crystal & space group & theory & remark & result \\
\hline
cubic GeS & Fm-3m & r2SCAN & - & unit cell volume 157.0 Å³; number of atoms in the cell 8; volume per atom 19.63 Å³ \\
NaSbSe2 & R-3m & r2SCAN & - & cell volume (hexagonal axes) 310.1 Å³; number of formula units Z 3; volume per atom 25.84 Å³ \\
GeSb6Te & Pm & r2SCAN+rVV10 & - & volume of the conventional unit cell 238.4 Å³; number of atoms in the cell 8 \\
IrCo2NiGa4 & R-3m & PET-OMat-S (machine-learned potential) & - & volume of the unit cell (hexagonal axes) 307.0 Å³; number of atoms in the cell 24; volume per atom 12.79 Å³ \\
CaIrGe3 & I4mm & PBEsol & - & cell volume (10 atoms) 192.2 Å³ \\
Sc4S3 & Cmmm & r2SCAN & - & conventional cell volume 268.2 Å³; number of atoms in the cell 14 \\
CuBC4N4 & P-43m & r2SCAN+rVV10 & - & volume of the unit cell 154.9 Å³; number of formula units Z 1 \\
FeScGaAlN4 & P-3m1 & r2SCAN & - & unit cell volume 355.2 Å³; number of formula units Z 4 \\
Al2Ga3Sb3Se3 & Pmm2 & PBEsol & - & unit cell volume (Z = 1) 306.8 Å³; volume per atom 27.89 Å³ \\
UVMoO6 & Cm & PBEsol & - & cell volume V 222.9 Å³; number of atoms in the cell 18 \\
GdBO3 & P212121 & PBE & - & volume of the unit cell (Z = 4) 216.2 Å³ \\
Ba3CaFe2O9 & P-3m1 & PBEsol & not the ground state & volume of the unit cell (15 atoms) 192.4 Å³ \\